Calculated properties

When C26H28CoN4O12 [P-1, triclinic] is calculated with r2SCAN+rVV10, the bulk modulus of elasticity is 15.1 GPa.
We ran r2SCAN meta-GGA on Y6ZrO12 [R-3] and found that its bulk modulus of elasticity is 159 GPa.
When AgS2 [Cc] is calculated with r2SCAN meta-GGA, the bulk modulus of elasticity is 31.5 GPa.
We ran r2SCAN meta-GGA on Cl5O6Si2Y3 [C2/m, monoclinic] and found that its bulk modulus of elasticity is 58.0 GPa.